At the MS1 level, NbCo2NiSi5 in P3m1 shows an average DOS within approximately ±0.2 eV of the Fermi level of 0.224 states/eV per atom.
According to r²SCAN+rVV10, Ba2BSe4 in #11 (remark: metallic, and in good metals electrons carry most of the heat) has a Pugh's ductility index (B/G) of 1.68, a longitudinal sound velocity of 3.25 km/s, a transverse speed of sound of 1.87 km/s, a mean sound speed of 2.08 km/s, a Debye temperature of 205 K and a κ_min of 0.43 W/(m·K).
At the HSE06 level, AlTe in #194 shows a theoretical energy gap of 1.47 eV.
According to the study of a defect (r²SCAN, against HSE06's band edges), interstitial N in coesite (SiO2) in C2/c has an E_form (mid-gap Fermi level, growth conditions favoring the defect) of 5.80 eV and a ΔE_f of the interstitial (E_F at mid-gap, μ of the pure element) of 4.77 eV.
According to r²SCAN shifted to the HSE06 gap, K2PdC2O6 in #12 has a principal index of refraction at λ = 589 nm with vibration direction 10° from c of 1.63, a refractive index (589 nm, nearly ⊥ bc plane) of 1.68 and a n_b(589 nm) of 1.87.
According to HSE06, Ba2H3F in #26 has a theoretical minimum direct energy gap of 4.81 eV and a theoretical band gap including spin-orbit coupling of 4.66 eV.
At the HSE06+D3(BJ) level, 1T-VSe2 (ε_[0001] = -2%, uniaxial) shows a lowest ω_opt(Γ) (< 0 if imaginary) of 156.1 cm⁻¹.
At the r²SCAN level, Zn2BeSiAsPSe2 in #25 shows a volumetric mass density of 4.48 g cm⁻³, an energy above the convex hull of competing phases of 46 meV atom⁻¹ and a cohesion energy of 3.41 eV atom⁻¹.
According to optB88-vdW, Y4NS3 in #139 has a theoretical energy gap of 0.00 eV.
At the r²SCAN shifted to the HSE06 gap level, AgK2F3 in #71 shows a threshold energy for direct absorption of 1 per micrometer of 5.06 eV, a theoretical E_onset − E_g of 0.92 eV, a threshold energy for direct absorption of 10 per micrometer of 7.07 eV, an α at 589 nm (direct transitions only) of 0.00 per μm and an ideal PCE at 0.5 μm absorber thickness (direct transitions only) of 0.0 %.
At the r²SCAN level, In2ZnAg9 in #123 shows a lightness (L*) of 93, a color coordinate a* of -2, a colour coordinate b* of 8 and a CIE 1976 a,b chroma of 8.
According to r²SCAN, the C40 TaSi2(10-11) surface in #180 (terminated by half a plane of Si, with Si beneath) has an outward shift δz of outer Si atoms with respect to mid-slab of -0.17 Å.
At the r²SCAN with HSE06 band edges level, O vacancy in Sr2Hf3O8 in C2/m (site 4i at 0.4 0 0.54) (remark: further charges may be stable) shows a free-to-bound emission linewidth at 300 K (hole capture in charge state +1) of 0.65 eV.
At the r²SCAN level, antiperovskite AgMn3N shows an occupation n_3d per Mn atom of 5.5, a manganese 3d band centre (filled states only, Fermi level at zero) of -2.90 eV, an occupation n_4d per Ag atom of 9.8, a silver 4d band centre (filled states only, Fermi level at zero) of -5.26 eV, an occupation n_2p per N atom of 4.4 and a nitrogen 2p band centre (filled states only, Fermi level at zero) of -5.89 eV.
According to r²SCAN+rVV10, Ga2La5Te2 in #64 has a N_5d(E_F) of La in states/(eV·La atom) of 0.79, a N_4f(E_F) of La in states/(eV·La atom) of 0.067, a N_4s(E_F) of Ga in states/(eV·Ga atom) of 0.007, a N_4p(E_F) of Ga in states/(eV·Ga atom) of 0.17, a N_5s(E_F) of Te in states/(eV·Te atom) of 0.007 and a N_5p(E_F) of Te in states/(eV·Te atom) of 0.058.
At the r²SCAN level, Sc2Rh3Si in P63/mmc shows a N(E_F) of 0.50 per eV per atom.
According to r²SCAN, MoCrB3 in Cmcm has a N(E_F) of 0.34 per eV per atom.
At the r²SCAN level, Ba4O3F in Pm-3m shows an interband ε_2 at 3 eV of 0.03 and an interband ε_2 at 5 eV of 1.3.
According to r²SCAN, Rh3TaTi2 in #10 has a mean Ti Bader volume of 9.5 Å³, a mean Ta Bader volume of 14.3 Å³ and a mean Rh Bader volume of 19.0 Å³.
At the r²SCAN+rVV10 level, Im-3m Fe(111) on P4/mmm MnIr(110) shows a work of separation per unit area of 4.09 J m-2, a shortest interatomic distance across the interface of 2.35 Å and a work function of the film minus that of the substrate of -1.01 eV.
According to HSE06, InRh2Fe in #123 (pressurized to 12 GPa) has a lowest ω_opt(Γ) (< 0 if imaginary) of 149.5 cm⁻¹.
At the HSE06 level, Rb3NiO2 in P42/mnm shows a theoretical energy gap of 2.46 eV.
According to r²SCAN+rVV10 with HSE06 band edges, tetragonal PbTiO3 (100) on hexagonal MoS2 (0001) has a ΔE_v (film relative to the substrate) of -0.248 eV and a ΔE_c (film relative to the substrate) of 1.16 eV.
According to HSE06+BSE, NbInO4 in #14 has an E_b (lowest direct exciton) of 0.462 eV and a refractive index at λ = 589 nm from the Bethe–Salpeter equation of 2.371.